Calculated properties

Within r2SCAN+rVV10 with HSE06 band edges, MgF₂ (101) grown on SrGa₄O₇ (100) is found to have a valence band offset (MgF₂ relative to SrGa₄O₇) of -2.75 eV and a conduction band offset (MgF₂ relative to SrGa₄O₇) of 2.51 eV.
CuCl (110) grown on hexagonal BN (0001), lattice match 2 was studied in r2SCAN+rVV10 with HSE06 band edges, where its valence band offset (CuCl relative to BN) equals 0.796 eV and its conduction band offset (CuCl relative to BN) equals -2.36 eV.
C2/m Ga2O3(100) on Pnnm FeAs2(101) was studied in r2SCAN+rVV10 with HSE06 band edges, where its valence band offset (Ga₂O₃ relative to FeAs₂) equals -3.15 eV and its conduction band offset (Ga₂O₃ relative to FeAs₂) equals -0.31 eV.
Within r2SCAN+rVV10 with HSE06 band edges, Fm-3m BaTe(100) on Pm-3m CsPbF3(100) is found to have a valence band offset (BaTe relative to CsPbF₃) of 1.54 eV and a conduction band offset (BaTe relative to CsPbF₃) of 0.823 eV.
BiFeO₃ (11-20) grown on Ge (110) was studied in r2SCAN+rVV10 with HSE06 band edges, where its valence band offset (BiFeO₃ relative to Ge) equals -2.51 eV and its conduction band offset (BiFeO₃ relative to Ge) equals 0.20 eV.
cubic C (110) grown on tetragonal GeO₂ (110) was studied in r2SCAN+rVV10 with HSE06 band edges, where its valence band offset (C relative to GeO₂) equals 1.27 eV and its conduction band offset (C relative to GeO₂) equals 2.83 eV.
Within r2SCAN+rVV10 with HSE06 band edges, F-43m BeS(110) on R-3 CaPtF6(01-12) is found to have a valence band offset (BeS relative to CaPtF₆) of 2.68 eV and a conduction band offset (BeS relative to CaPtF₆) of 2.11 eV.
Ba₄As₂O (001) grown on MgSe (100) was studied in r2SCAN+rVV10 with HSE06 band edges, where its valence band offset (Ba₄As₂O relative to MgSe) equals 1.05 eV and its conduction band offset (Ba₄As₂O relative to MgSe) equals -0.36 eV.